DFT results

DFT-r2SCAN gives hexagonal Ti3Mn3SiAs2 (P-62m, No. 189) a magnetisation of 0.68 T and a spin polarisation at Fermi level of -17 %.
DFT-r2SCAN gives Cr2NiB2 (P4/mbm) a mean Bader basin volume (Cr) of 8.7 Å³, a mean Bader basin volume (Ni) of 10.6 Å³ and a mean Bader basin volume (B) of 8.4 Å³.
DFT-r2SCAN gives CoSn8 (P-62m) a nearest neighbours (Co–Sn) of 2.73 Å and a nearest neighbours (Sn–Sn) of 3.18 Å.
r²SCAN with HSE06 band edges predicts that substitutional O on the P site (O_P) in tetragonal Zn2SnSiP4 (I-4, No. 82) (under the most favorable growth conditions for the defect) (remark: further charges may be stable) has a formation energy with Fermi level at valence band top (charge +1) of 1.33 eV, a formation energy with Fermi level at valence band top (charge 0) of 2.43 eV and a formation energy with Fermi level at valence band top (charge -1) of 3.52 eV.
rev-vdW-DF2 predicts that monoclinic Bi4Se4TeS (C2/m, No. 12) (remark: doubtful: the gap is so narrow that the bands may be inverted) has a hole mass (harmonic mean over directions) of 0.163 m_e.
DFT-PBEsol predicts that wolframite-type gallium niobate has a lowest optical phonon at the zone centre (negative if imaginary) of 134.8 cm⁻¹, a mean electronic relative permittivity of 5.532, a mean lattice thermal conductivity at 300 K of 7.241 W/(m K), a mean lattice thermal conductivity at 300 K with a single isotope of each element of 7.257 W/(m K) and a long-wavelength refractive index (mean over directions) of 2.352.
DFT-r2SCAN predicts that the (001) face of monoclinic Ni2Pt (C2/m, No. 12) (outermost layer Pt, subsurface Ni) has a work function of 4.86 eV.
SCAN predicts that hexagonal aluminum phosphate (P-6m2, No. 187) has a net magnetic moment of 0.00 μB per atom.
r²SCAN+U+rVV10 predicts that trigonal TlBiNiCl6 (P312, No. 149) has a mean electron effective mass of 9.80 electron masses.
DFT-r2SCAN predicts that CaIr2Zn3 (P6/mmm) has a states at the Fermi level of 0.53 per eV per atom.
DFT-PBEsol gives triclinic CsIBr6 (P-1, No. 2) (starting from the P1 structure) a formation energy of -0.74 eV per atom.
r²SCAN shifted to the HSE06 gap with spin–orbit coupling predicts that orthorhombic RbPbIF2 (Cmcm, No. 63) has an onset of direct absorption at 1 per μm of 3.69 eV, a calculated onset above band gap of 0.03 eV, an onset of direct absorption at 10 per μm of 3.95 eV, a direct absorption at 589 nm of 0.00 per μm and an efficiency of an ideal solar cell 0.5 μm thick by direct absorption of 0.6 %.
r²SCAN with HSE06 band edges predicts that Cl on the O site (Cl_O) in monoclinic Tm4O4(BO3)Cl (P21/c, No. 14) (site 4e, (x, y, z) = (0.18, 0.12, 0.28), μ limit with the lowest defect E_form) has a formation energy with Fermi level at valence band top (charge +1) of -1.77 eV, a formation energy with Fermi level at valence band top (charge 0) of 3.81 eV and a formation energy with Fermi level at valence band top (charge -1) of 9.56 eV.
r²SCAN+rVV10 predicts that monoclinic Cs3Sc2As3 (P21/m, No. 11) has an electron density of states mass of 2.7 m_e, an effective density of conduction states at 300 K of 1.1e+20 per cm³, a distance to the next conduction band of 0.51 eV, a hole mass of 0.80 m_e, a hole density of states mass of 0.79 m_e and an effective density of valence states at 300 K of 1.8e+19 per cm³.
DFT-r2SCAN predicts that Y6Mg2C (C2/m) has an electrons per atom (filled shells, Y 4d) of 2.1, a band centre from the Fermi level (filled shells, Y 4d) of -1.20 eV, an electrons per atom (filled shells, C 2p) of 3.4 and a band centre from the Fermi level (filled shells, C 2p) of -2.61 eV.
DFT-HSE06 predicts that Zn on the S site (Zn_S) in tetragonal Zn3P2S8 (P-4n2, No. 118) has a transition level above valence band (+2/0) of 2.30 eV, a transition level below conduction band (+2/0) of 1.15 eV, a transition level above valence band (0/-1) of 2.81 eV and a transition level below conduction band (0/-1) of 0.65 eV.
DFT-HSE06 gives EuNi2Sb2 (I4/mmm) a net magnetic moment of 1.40 μB per atom.
r²SCAN+rVV10 predicts that C6H10AuCl (P41) has an electrons per atom (filled shells, Au 5d) of 9.4, a band centre from the valence band top (filled shells, Au 5d) of -2.62 eV, an electrons per atom (filled shells, C 2p) of 3.2, an electrons per atom (filled shells, H 1s) of 0.7, a band centre from the valence band top (filled shells, H 1s) of -5.22 eV and an electrons per atom (filled shells, Cl 3p) of 5.6.
DFT-r2SCAN predicts that monoclinic Ti6NS2 (C2/m, No. 12) has a mean Bader charge (Ti) of 0.91 e, a mean Bader charge (N) of -1.89 e and a mean Bader charge (S) of -1.79 e.
DFT-r2SCAN predicts that GeSi3C4 (P-4m2) (-1.5% uniaxial strain along [001]) has a mean transverse strain of 0.384 %.
DFT-r2SCAN predicts that orthorhombic NaCuTiO3 (Pnma, No. 62) has an energy above hull of 47 meV/atom, a cohesive energy of 5.30 eV/atom and a density of 4.11 g/cm³.
DFT-r2SCAN gives hexagonal HfTaNi6 (P-6m2, No. 187) a wavelength (dip in reflectance) of 600 nm and a reflectance (dip in reflectance) of 56 %.
r²SCAN with HSE06 band edges gives a H interstitial defect (H_i) in cubic Zn4B6O13 (I-43m, No. 217) (under the most favorable growth conditions for the defect) a formation energy with Fermi level in mid gap of 1.10 eV.
DFT-r2SCAN predicts that orthorhombic NbMnB2 (Pnma, No. 62) has a states at the Fermi level per eV per atom of its element (Nb 4d) of 0.46, a states at the Fermi level per eV per atom of its element (Mn 3d) of 0.73 and a states at the Fermi level per eV per atom of its element (B 2p) of 0.082.
r²SCAN with HSE06 band edges gives substitutional Co on the Sc site (Co_Sc) in 3R-copper scandium oxide a zero phonon line (hole capture at charge -2) of 3.28 eV, a relaxation energy (hole capture at charge -2) of 0.45 eV, a mean phonon energy (hole capture at charge -2) of 57 meV, a lower bound on the Huang Rhys factor (hole capture at charge -2) of 8.0, a classical barrier to nonradiative capture (hole capture at charge -2) of 4.38 eV and an emission peak if radiative (hole capture at charge -2) of 2.82 eV.
DFT-r2SCAN predicts that Sr4PtAg (P4/mmm) has a calculated band gap with spin-orbit coupling of 0.00 eV.
DFT-r2SCAN gives rhombohedral AgCNS (R3m, No. 160) a calculated smallest direct gap of 3.005 eV.
DFT-r2SCAN predicts that tetragonal CsClF (I4/mmm, No. 139) has a static dielectric constant of 9.3.
r²SCAN+rVV10 predicts that hexagonal Au2InBi2 (P63/mmc, No. 194) has a resistivity times mean free path along worst axis of 20.4 ×10⁻¹⁶ Ω m².
r²SCAN+rVV10 gives orthorhombic RbLi2Sb (Pmmn, No. 59) a formation energy of -0.69 eV per atom.
a learned potential, in random cells that it relaxed and DFT didn't predicts that orthorhombic InGeSb (Pnma, No. 62) (pair: In Sb) has an ordering energy by a learned potential, in cells that it relaxed and DFT didn't of 162 meV per atom.
r²SCAN+rVV10 predicts that P63/mmc AuSn(10-11) on Fm-3m TiC(100) has a work of separation of 1.78 J/m², a shortest distance across of 2.22 Å and a contact potential of -0.27 eV.